Calculated properties

At the PBEsol level, a neutral In vacancy defect (v_{In}) (4-fold site) in Ba₂ZnIn₃Ga₄ [No. 115] (30-atom supercell, elemental reference states) shows an energy of formation of 1.2 eV.

According to PBEsol, a neutral Cu vacancy in SrCu3O4 [Pm-3n] (32-atom cell, from the pure elements) has an energy of formation of 0.9 eV.

According to r2SCAN, a neutral O vacancy defect (v_{O}) in Ac₅Rh₂O₁₂ [No. 12] (O-rich) has an energy of formation of 2.5 eV.

According to PBEsol, a neutral Ge vacancy defect (v_{Ge}) (site 3 of 13) in SnGe₁₃ [No. 8] (42-atom cell, Ge-rich growth conditions) (remark: doubtful) has an energy of formation of 2.1 eV.

At the PBEsol level, a neutral O vacancy defect (Va_{O}) (next to 3 Ti and 1 V) in Ti₂VO₅ [No. 15] (32-atom supercell, elemental reference states) (remark: doubtful: it relaxed to a cell whose proportions differ from the given one's by over 8%) shows an energy of formation of 5.4 eV.

At the HSE06 level, a neutral N vacancy defect (v_{N}) in Ti₅Ge₃N [No. 193] (36-atom supercell, elemental reference states) (remark: doubtful: it includes the strain energy of another functional's geometry) shows an energy of formation of 2.6 eV.

According to PET-OMat-S (machine-learned potential), a neutral Sn vacancy defect (v_{Sn}) in L12 Ni₃Sn (32-atom cell, Sn-rich growth conditions) has an energy of formation of 3.2 eV.

According to PET-OMAD-S (machine-learned potential), a neutral Se vacancy defect (v_{Se}) (6-fold site) in KCu₃Se₂ [No. 12] (36-atom supercell, elemental reference states) has an energy of formation of 2.2 eV.

At the r2SCAN+D3(BJ)-ATM level, a neutral La interstitial (Laᵢ) in La₆IrO₁₂ [No. 148] (38-atom supercell, elemental reference states) (remark: doubtful: the run may have ended in a false, metastable or unconverged electronic or spin state) shows an energy of formation of -3.7 eV.

According to r2SCAN+SOC, a neutral As vacancy defect (v_{As}) (site 2 of 2) in Ga₆P₂As₃Sb [No. 25] (24-atom supercell, elemental reference states) (remark: doubtful: it includes the strain energy of another functional's geometry) has an energy of formation of 3.4 eV.

According to HSE06, a neutral La vacancy defect (v_{La}) in LaYCN₂O₂ [No. 156] (28-atom supercell, elemental reference states) (remark: doubtful: it includes the strain energy of another functional's geometry) has an energy of formation of 13.1 eV.

At the r2SCAN level, a neutral Hf vacancy in Hf3GeO8 [I-42m] (Hf-rich) shows an energy of formation of 16.2 eV.

According to HSE06, a neutral Zn vacancy defect (v_{Zn}) in TiNbPdZn [No. 99] (32-atom supercell, elemental reference states) (remark: doubtful: it includes the strain energy of another functional's geometry) has an energy of formation of 2.0 eV.

According to rVV10, a neutral W-on-Te antisite (site 1 of 3) in W2SeTe3 [P-3m1] (48-atom cell, from the pure elements) has an energy of formation of 4.2 eV.

At the r2SCAN level, a neutral Zn vacancy defect (v_{Zn}) in ordered Mg₀.₂₅Zn₀.₇₅O [No. 31] (4b lattice site, (x, y, z) = (0.25, 0.33, 0.5), Zn-rich chemical potential limit) shows an energy of formation of 6.5 eV.

According to r2SCAN, a neutral Hf vacancy defect (v_{Hf}) in Ca₄Hf₄O₁₁ [No. 6] (Hf-rich) has an energy of formation of 3.5 eV.

According to r2SCAN+rVV10, a neutral As vacancy defect (v_{As}) in ordered InAs₀.₂₅P₀.₇₅ [No. 38] (As-rich) has an energy of formation of 2.8 eV.

At the PET-OMat-S (machine-learned potential) level, a neutral Te vacancy in Sc5Ge2Te2 [Cmce] (36-atom cell, from the pure elements) shows an energy of formation of 3.7 eV.

According to r2SCAN, a neutral Cu vacancy in CuPS3 [P42/mnm] (Cu-rich) has an energy of formation of 0.9 eV.

According to r2SCAN, a neutral K vacancy in K2Li2HfSe4 [C2/m] (27-atom cell, from the pure elements) has an energy of formation of 3.3 eV.

At the r2SCAN+rVV10 level, a neutral Te vacancy defect (v_{Te}) in GeTe₂ [No. 122] (Te-rich) shows an energy of formation of 1.1 eV.

At the r2SCAN level, a neutral Cu vacancy defect (v_{Cu}) in Sc₅TiCu₆ [No. 71] (lattice site 8l, (x, y, z) = (0, 0.27, 0.16), copper-rich environment) shows an energy of formation of 1.2 eV.

At the LDA level, a neutral Zn vacancy defect (v_{Zn}) (site 1 of 3) in Cd₃Zn₃S₄Te₂ [No. 8] (36-atom supercell, elemental reference states) (remark: doubtful: it includes the strain energy of another functional's geometry) shows an energy of formation of 2.1 eV.

According to optPBE-vdW, a neutral Cu-on-Ag antisite (Cu_{Ag}) in AuAgCu₂ [No. 47] (32-atom supercell, elemental reference states) (remark: doubtful: it includes the strain energy of another functional's geometry) has an energy of formation of -0.2 eV.